SrLa2NiTe5 (space group Pmmm); r²SCAN; unit cell volume 380.6 Å³; number of atoms in the cell 9
Ti3V2Mn3 (space group Immm); GGA-PBEsol; unit cell volume 205.2 Å³; number of formula units Z 2
Rb2PtTe2 (space group Immm); GGA-PBEsol; unit cell volume 341.3 Å³; number of atoms in the cell 10
BiSbS3 (space group Pmn21); r2SCAN+D3(BJ); unit cell volume 497.8 Å³; number of atoms in the cell 20
Er2NiSn6 (space group Cmmm); r²SCAN; unit cell volume (18 atoms) 427.7 Å³
CaMnCr4Se8 (space group F-43m); GGA-PBEsol; unit cell volume 1234 Å³; number of atoms in the cell 56
Sc4AgAl3 (space group I4/mmm); GGA-PBEsol; unit cell volume 306.1 Å³; number of atoms in the cell 16; volume per atom 19.13 Å³
MoNiB2 (space group Amm2); r²SCAN; unit cell volume 74.00 Å³; number of formula units Z 2
cubic Laves phase SrAl2; r²SCAN; unit cell volume (Z = 8) 563.5 Å³
NbW2Se2S3Cl (space group R3m); r2SCAN+rVV10; unit cell volume (hexagonal axes, Z = 3) 522.2 Å³
AlB2-type HfB2 (space group P6/mmm); PBEsol, at 300 K with vibrations, on the crystal relaxed again in that; unit cell volume (Z = 1) 29.49 Å³
SrB6 (space group Pm-3m); RPBE; unit cell volume 75.60 Å³; number of atoms in the cell 7; volume per atom 10.80 Å³
PbMnO3 (space group P63/mmc); GGA-PBE; unit cell volume 244.8 Å³; number of atoms in the cell 20
Li2InAlS4 (space group I-4); r²SCAN; unit cell volume 340.5 Å³; number of atoms in the cell 16
NaAlSiO4 (space group Pc); r2SCAN+rVV10; unit cell volume 184.0 Å³; number of formula units Z 2; volume per atom 13.14 Å³
LiSePS (space group Pm); GGA-PBEsol; unit cell volume (Z = 1) 73.56 Å³